With DD-RSH-CAM, we obtain for hexagonal LiSrSb (P6_3/mmc) an onset of strong absorption (10 per μm) of 2.439 eV, a reflectance at 589 nm of 31.79 %, a refractive index at 589 nm of 3.566, an extinction coefficient at 589 nm of 0.252, a refractive index at 193 nm of 1.151 and an extinction coefficient at 193 nm of 1.941.